First-principles data

Q: What does PBEsol give for Ti2Ge5C7 (R3m)?
A: The frequency of the lowest Γ-point optical mode (negative values denote imaginary frequencies) is 52.13 1/cm, the ε∞ (isotropic average) is 11.10 and the n∞ (orientational average) is 3.331.

Q: What does vdW-DF-cx give for trigonal N₆TaTi₂Zr₃ (P3̄m1, trigonal)?
A: The density of states within about 0.4 eV of the Fermi energy is 0.386 states/eV per atom.

Task: estimate the r²SCAN+U result for monoclinic Ca₂K₃O₆Pu (C2/m, monoclinic).
Answer: formation energy from the elements -2.70 eV atom⁻¹

Q: What does r2SCAN give for monoclinic Co₂In₅Ti₂Zr₂ (P2/m, monoclinic)?
A: The shortest Ti–Co bond length is 2.47 Å, the shortest Zr–Co bond length is 2.66 Å, the shortest Co–In bond length is 2.78 Å and the minimum In–In interatomic distance is 2.93 Å.

Q: What does r2SCAN give for orthorhombic La₂O₂S₃Sn (Pnma, orthorhombic)?
A: The bulk modulus B is 69 GPa.

Task: estimate the r2SCAN result for tetragonal Al₅FeMn₄ (P4/m, tetragonal).
Answer: average vacancy-set energy 1.77 eV

Q: What does r²SCAN+rVV10 give for orthorhombic CuFO₂ (C222₁, orthorhombic) (remark: may be too low, without LO-TO splitting)?
A: The ω_max is 1192 1/cm.

Task: estimate the r²SCAN+rVV10 result for orthorhombic Ba₂Se₃ (Cmc2₁, orthorhombic).
Answer: me* 0.43 m_0

Q: What does r2SCAN give for tetragonal AuCuPtSc (I4̄m2, tetragonal)?
A: The Im ε_inter at ħω = 0.5 eV is 0.91, the Im ε_inter at ħω = 0.75 eV is 9.3, the Im ε_inter at ħω = 1 eV is 15, the Im ε_inter at ħω = 1.25 eV is 25, the Im ε_inter at ħω = 1.5 eV is 30 and the Im ε_inter at ħω = 2 eV is 27.

Task: estimate the HSEsol result for MoAl31Sb8As24 (Cm) (remark: the magnetic order is undecided).
Answer: largest local moment 1.87 μ_B and magnetization 0.02 T

Task: estimate the r2SCAN result for trigonal Au₄CoCu₅ (P3m1, trigonal).
Answer: average volume per atom 14.3 Å³ per atom

Task: estimate the HSE06 result for orthorhombic F₆KSr₂ (Immm, orthorhombic).
Answer: calculated VBM–CBM gap 2.81 eV

Q: What does r²SCAN+rVV10 shifted to the HSE06 gap give for C5H15Cl2NPW (P-1)?
A: The static refractive index n(0) is 1.84, the ion-clamped dielectric constant is 3.37, the refractive index n (λ = 589 nm) is 1.89, the optical birefringence (λ → ∞) is 0.138, the optical anisotropy Δn (589 nm) is 0.173 and the Abbe's number is 19.

Q: What does HSE06 give for abhurite (Cl₁₆H₁₄O₂₀Sn₂₁)?
A: The calculated minimum direct band gap is 4.00 eV, the calculated SOC-corrected band gap is 3.93 eV and the calculated SOC-corrected minimum direct gap is 3.95 eV.

Q: What does SevenNet-l3i5 (machine-learned potential) give for monoclinic AlInPSb (Cm, monoclinic)?
A: The bulk modulus B is 54 GPa.

Q: What does r2SCAN give for monoclinic AcKO₃Rh (C2/m, monoclinic)?
A: The net magnetization is 0.00 μ_B/atom.

Q: What does r²SCAN+rVV10 give for trigonal MoS₄Se₂Ta₂ (P3m1, trigonal)?
A: The Fermi-level DOS including spin-orbit effects is 0.43 per eV per atom.

Q: What does r2SCAN give for HfRhIrZn (F-43m)?
A: The Im ε_inter at ħω = 0.5 eV is 70, the Im ε_inter at ħω = 0.75 eV is 60, the Im ε_inter at ħω = 1 eV is 47, the Im ε_inter at ħω = 1.25 eV is 40, the Im ε_inter at ħω = 1.5 eV is 32 and the Im ε_inter at ħω = 2 eV is 16.

Q: What does r2SCAN give for kyawthuite (bismuth antimonate) (at 600 K)?
A: The median heat-carrier MFP is 11 nm, the thermal-conductivity-weighted median phonon group velocity is 2.3 km s⁻¹ and the κ-weighted median phonon relaxation time is 5.6 ps.

Task: estimate the MACE-MPA-0 (machine-learned potential) result for rhombohedral AlO₆Y₃ (R3, rhombohedral) (at 9 GPa).
Answer: average volume per atom 12.3 Å³ per atom

Q: What does r²SCAN+rVV10 give for orthorhombic AuBr₃Tl (Cmc2₁, orthorhombic)?
A: The avg. Bader charge (Tl) is 0.73 e, the avg. Bader charge (Au) is 0.39 e and the avg. Bader charge (Br) is -0.37 e.

Q: What does r²SCAN + spin-orbit coupling give for electrons in SrBiO2(NO3) (Cm)?
A: The S (900 K, doping 1e+18 cm⁻³) is -763 μV K⁻¹, the S (900 K, doping 1e+19 cm⁻³) is -565 μV K⁻¹, the S (900 K, doping 1e+20 cm⁻³) is -366 μV K⁻¹ and the S (900 K, doping 1e+21 cm⁻³) is -170 μV K⁻¹.

Task: estimate the r²SCAN+rVV10 result for triclinic (N₂H₆)(C₂O₂N₈) (P1̄, triclinic).
Answer: E_above_hull 458 meV atom⁻¹, energy of cohesion 4.12 eV atom⁻¹ and ρ 1.97 g/cm^3

Task: estimate the PBEsol result for tetragonal Ni₂RhTi (I4/mmm, tetragonal) (at 4.5 GPa).
Answer: frequency of the lowest Γ-point optical mode (negative values denote imaginary frequencies) 180.8 1/cm

Task: estimate the r2SCAN result for YHfGa6 (P4/mmm).
Answer: real permittivity ε′ at 633 nm -6.6 and imaginary dielectric function ε2(633 nm) 30

Q: What does r²SCAN+rVV10 give for monoclinic Br₆LiTlZn₂ (C2/c, monoclinic)?
A: The principal EFG component Vzz at the Zn site is 1.86 ×10²¹ V/m², the EFG asymmetry parameter η at the Zn site is 0.99, the unsigned quadrupole coupling constant (QCC) of Zn is 5.48 MHz and the frequency of the uppermost Zn NQR line is 1.45 MHz.

Task: estimate the r2SCAN result for the (100) surface of TlNiO3 (Pnma).
Answer: E_vac − EF 6.12 eV

Task: estimate the HSE06 result for a monoclinic Al₂Pd₅(001) slab (C2/c, monoclinic) (3.6 Å film) (remark: doubtful: it includes the strain energy of another functional's geometry).
Answer: surface formation energy 1.57 J/m2

Task: estimate the vdW-DF2 result for hexagonal titanium(II) oxide (P6̄m2, hexagonal).
Answer: calculated VBM–CBM gap 0.00 eV

Q: What does r2SCAN give for BaSrGe4 (Immm)?
A: The unscreened Drude plasma energy is 4.67 eV, the minimum principal-axis bare plasma energy ħω_p,min is 2.80 eV, the lowest plasmon energy is 11.85 eV, the total solar absorptance of an opaque surface is 48 %, the luminous transmittance of a 10 nm thick film is 43 % and the hyperbolic bandwidth is 0.00 eV.

Task: estimate the PBEsol+D3(BJ) result for rhombohedral Cu₂LaLuO₆ (R32, rhombohedral) (remark: doubtful: it includes the strain energy of another functional's geometry).
Answer: formation energy from the elements -2.02 eV atom⁻¹

Q: What does r2SCAN give for monoclinic AsC₂S₃Sc₆ (C2/m, monoclinic)?
A: The elastic stiffness C11 is 213 GPa, the elastic stiffness C12 is 48.5 GPa, the elastic stiffness C13 is 64.2 GPa, the elastic stiffness C22 is 232 GPa, the elastic stiffness C23 is 71.4 GPa and the elastic stiffness C33 is 210 GPa.